AgCuGa2Se4 (I-4) (at 6 GPa) was studied in HSE06 hybrid DFT, where its frequency of the lowest Γ-point optical mode (negative values denote imaginary frequencies) equals 30.94 cm^-1.
Within r2SCAN meta-GGA, Zn₃CuRh₂ (Cmmm) (lattice fixed to that of Rh₂AgZn₃) is found to have a frequency of the lowest Γ-point optical mode (negative values denote imaginary frequencies) of 63.87 cm^-1.
PdTeSe (P21/c) (+0.8% uniaxial strain along [010]) was studied in rVV10, where its frequency of the lowest Γ-point optical mode (negative values denote imaginary frequencies) equals 51.88 cm^-1.
Within PET-OMat-S (machine-learned potential), Sn₄CGe₃ (P4̄m2) is found to have a frequency of the lowest Γ-point optical mode (negative values denote imaginary frequencies) of 42.51 cm^-1.
K2CdSnBr6 (R3) was studied in PET-OMAD-S (machine-learned potential), where its frequency of the lowest Γ-point optical mode (negative values denote imaginary frequencies) equals 37.84 cm^-1.
TiV2Co6Sn3 (Immm) (at 8 GPa) was studied in r2SCAN meta-GGA, where its frequency of the lowest Γ-point optical mode (negative values denote imaginary frequencies) equals 67.03 cm^-1.
CoRhTa (P6₃/mmc) (ε_biax = -1.5% in the (0001) plane) was studied in r2SCAN meta-GGA, where its frequency of the lowest Γ-point optical mode (negative values denote imaginary frequencies) equals 75.68 cm^-1.
Within r2SCAN meta-GGA, Rb2P2SO5 (Imm2) (on the lattice of Cs2P2SO5) is found to have a frequency of the lowest Γ-point optical mode (negative values denote imaginary frequencies) of -70.42 cm^-1, a mean clamped-ion dielectric constant of 2.130 and a long-wavelength index of refraction (isotropic average) of 1.459.
BaSiO₃ (R3̄m) (-4.5% strain along [11̄00], no Poisson relaxation) was studied in r2SCAN meta-GGA, where its frequency of the lowest Γ-point optical mode (negative values denote imaginary frequencies) equals 118.1 cm^-1, its mean clamped-ion dielectric constant equals 3.694 and its long-wavelength index of refraction (isotropic average) equals 1.922. When unstrained BaSiO3 (amorphous) is measured, the refractive index is 1.646 (at 589 nm).
ZnHgBeS₃ (Imm2) was studied in r2SCAN meta-GGA, where its frequency of the lowest Γ-point optical mode (negative values denote imaginary frequencies) equals 33.17 cm^-1.
MgZn2O3 (I4/mmm) (-0.8% biaxial strain in the (001) plane) was studied in DFT (PBEsol), where its frequency of the lowest Γ-point optical mode (negative values denote imaginary frequencies) equals 125.2 cm^-1, its average lattice thermal conductivity at 300 K equals 13.29 W/mK, its lattice thermal conductivity perpendicular to the c axis at 300 K equals 14.79 W/mK and its average κ_L at 300 K (isotopically pure) equals 13.50 W/mK.
CdZn4Se4Te (Imm2) was studied in HSE06 hybrid DFT, where its frequency of the lowest Γ-point optical mode (negative values denote imaginary frequencies) equals 38.11 cm^-1.